Computed values

Compound & Space group & Functional & Result \\
\hline
Cu$_{6}$KRbS$_{4}$ & Cm, No. 8 & PET-MAD-S 1.6 (machine-learned potential) & volume of the unit cell 438.0 Å³; number of atoms in the cell 24 \\
HgAg$_{2}$SiTe$_{4}$ & Pmn2$_{1}$, No. 31 & r²SCAN & conventional cell volume (Z = 2) 505.1 Å³ \\